DFT results

Calculations on Ba7Fe5Ge2O20 (R-3m) with r2SCAN+U yield a Ba-5d N(E_F) per eV per Ba atom of 0.004, a Fe-3d N(E_F) per eV per Fe atom of 0.094, a Ge-4s N(E_F) per eV per Ge atom of 0.001, a Ge-4p N(E_F) per eV per Ge atom of 0.002 and an O-2p N(E_F) per eV per O atom of 0.077.